Computed values

zinc-blende GaP in F-43m, -0.75% biaxial strain in the (001) plane by PBE+rVV10L -> hole mass (harmonic mean over directions) 0.205 m_e, energy relative to the unstrained cell 1.092 meV/atom, mean in-plane stress, positive in tension -1.036 GPa; vs observed: unstrained GaP (sphalerite, F-43m): hole mass = 0.67 m_e